| Compound | Space group | Case | Theory | Remark | Result |
|---|---|---|---|---|---|
| spinel germanium nitride | - | -2% uniaxial strain along [001] | rMS-RPBEl | - | calculated minimum direct band gap 2.262 eV |
| (010)-oriented ordered SnS₀.₅Te₀.₅ surface | Pmc2₁ | 4.6 Å film | DFT-r2SCAN | - | surface electron affinity (EA) 3.86 eV |
| SrBiSbO₆ | P3̄1c | - | DFT-r2SCAN | - | εs 9.8 |
| V₄MoAl | P4/mmm | - | DFT-r2SCAN | without LO-TO splitting | highest-frequency Γ mode without LO–TO splitting 350 cm⁻¹ |